Calculated properties

[r2SCAN+rVV10] Al0.38K0.25Ca0.21Si0.16O1.225 glass (remark: a learned potential made the glass): specific mass = 2.64 g cm⁻³
[r2SCAN+rVV10] Tl4TeSe3 (C2/c): volumetric mass density = 7.96 g cm⁻³, energy above the convex hull of competing phases = 54 meV/atom, cohesive energy = 2.78 eV/atom
[r2SCAN] Sm3CuSi2 (Pnma, No. 62): volumetric mass density = 6.71 g cm⁻³, energy above the convex hull of competing phases = -15 meV/atom, total density of states (TDOS) at E_F = 0.48 per eV per atom
[r2SCAN] W2As3 (C2/m, No. 12): volumetric mass density = 11.26 g cm⁻³, energy above the convex hull of competing phases = -40 meV/atom, cohesive energy = 5.01 eV/atom, total density of states (TDOS) at E_F = 0.33 per eV per atom